Simulation summary

When rhombohedral TaWMoN3 (space group R3) is calculated with r²SCAN, the volume of the conventional unit cell (hexagonal axes) is 186.2 Å³, the number of formula units Z is 3 and the volume per atom is 10.35 Å³.
We ran r²SCAN on cubic ScAlF6 (space group Fm-3m) and found that its cell volume V is 443.5 Å³, its number of formula units Z is 4 and its volume per atom is 13.86 Å³.
We ran MACE-MPA-0 (machine-learned potential) on rhombohedral ordered Mg0.2Cd0.8O (space group R3m) and found that its volume of the conventional unit cell (hexagonal axes, 30 atoms) is 481.6 Å³ and its volume per atom is 16.05 Å³.
When NaAgCdS2 (space group P3m1) is calculated with TPSS, the conventional cell volume is 110.6 Å³ and the number of formula units Z is 1.
We ran r2SCAN+U on K2CuMnF6 (space group P4/mmm) and found that its cell volume (20 atoms) is 274.4 Å³.
We ran LDA on fluorite-type platinum dialuminide and found that its unit cell volume (12 atoms) is 202.7 Å³.
When rocksalt cadmium oxide is calculated with LDA, the cell volume (Z = 4) is 100.9 Å³ and the volume per atom is 12.62 Å³.
We ran GGA-PBEsol on Pb2Hg2SeTe3 (space group R-3m) and found that its unit cell volume (hexagonal axes) is 692.3 Å³ and its number of formula units Z is 3.
We ran GGA-PBEsol on GaAlN2 (space group P4/mmm) and found that its unit cell volume is 35.50 Å³, its number of formula units Z is 1 and its volume per atom is 8.875 Å³.
When trigonal Ta2SeS3 (space group P-3m1) is calculated with r²SCAN, the cell volume V is 254.8 Å³ and the number of formula units Z is 2.
We ran GGA-PBEsol on monoclinic Mg2CdSnTe4 (space group P2/m) and found that its unit cell volume is 219.8 Å³ and its number of formula units Z is 1.
When orthorhombic Ba2TcO3 (space group Immm) is calculated with r²SCAN, the unit cell volume is 214.6 Å³ and the number of atoms in the cell is 12.
We ran PET-OMat-S (machine-learned potential) on trigonal Hf2C (space group P-31m) and found that its conventional cell volume (9 atoms) is 145.7 Å³.
We ran r²SCAN on tetragonal ordered GaP0.8Sb0.2 (space group I-4) and found that its unit cell volume (20 atoms) is 434.4 Å³.
When monoclinic Al3GaGeAs2Se (space group Cm) is calculated with MACE-MPA-0+D3(BJ) (machine-learned potential), the unit cell volume (16 atoms) is 369.4 Å³.
When orthorhombic iridium monoboride (IrB) (space group Cmcm) is calculated with HSEsol, the unit cell volume (8 atoms) is 87.52 Å³.